Calculations on Ni2PdPt8 in C2/m with r²SCAN yield a worst-axis resistivity scaling figure of merit ρ0 × λ of 11.0 ×10⁻¹⁶ Ω m² and a degree of spin polarization of the current of -1 %.
With r2SCAN shifted to the HSE06 gap, we obtain for YRhO3 in Cmcm a photon energy at which the direct absorption coefficient reaches 1 μm⁻¹ of 3.20 eV, a computed optical absorption onset relative to Eg of 0.18 eV, a photon energy at which the direct absorption coefficient reaches 10 μm⁻¹ of 3.90 eV, an absorption coefficient at 589 nm from direct transitions of 0.00 per μm and an ideal PCE at 0.5 μm absorber thickness (direct transitions only) of 2.6 %.